La6In2CO in Fm-3m, (100) surface, ending in La2In2 over La4CO by DFT (r2SCAN) → work function 2.8 eV
ordered Cd0.75Zn0.25S0.5Se0.5 in R3m, rhombohedral by hybrid DFT (HSE06) (remark: without LO-TO splitting) → highest optical phonon frequency at Γ 314 1/cm
copper(I) perrhenate in I4_1cd, tetragonal by DFT (r2SCAN) → calculated band-gap energy 1.6 eV
BaIn2(P2O7)2 in C2/c, monoclinic by DFT (r2SCAN) → Pugh's ratio B/G 1.40, vl 5.16 km/s, transverse elastic wave velocity vt 3.12 km/s, mean sound speed 3.45 km/s, Debye temperature θD 433 K, glass limit of κ_lat 1.1 W/(m K)
KTe3 in C2/m, monoclinic by DFT (PBEsol) → volume per atom 39 Å3/atom
Ce4ZrO10 in R-3m, rhombohedral by DFT (r2SCAN) → E_above_hull 29 meV atom⁻¹, cohesive energy (E_coh) 7.03 eV atom⁻¹, ρ_calc 6.96 g/cm^3
La3Pt2Sn4 in C2/m by DFT (r2SCAN) → stiffness coefficient c11 115 GPa, stiffness coefficient c12 54.7 GPa, stiffness coefficient c13 49.8 GPa, stiffness coefficient c22 136 GPa, stiffness coefficient c23 67.3 GPa, stiffness coefficient c33 112 GPa
SrBr2·2H2O in C2/m, monoclinic by r2SCAN+rVV10 → calculated band-gap energy 5.0 eV
ZrGa2 in P6/mmm, hexagonal, +3% shear strain between [0001] and [11-20] by DFT (LDA) → lowest optical phonon frequency at Γ (imaginary shown as negative) -29.63 1/cm
CoPS in Pmn21 by DFT (r2SCAN) → electron band mass 0.81 m_0
melt-quenched amorphous HfO2–BaO–TiO2 (48 mol% HfO2, 40 mol% BaO, 12 mol% TiO2) by r2SCAN+rVV10 (remark: a learned potential made the glass) → average BEC of Ba 2.78 e, average BEC of Hf 4.56 e, average BEC of O -2.37 e, average BEC of Ti 4.06 e
NbRhCo4 in F-43m, cubic, neutral Nb(Co) defect, 24-atom cell, from the pure elements by DFT (PBEsol) → E_f 0.4 eV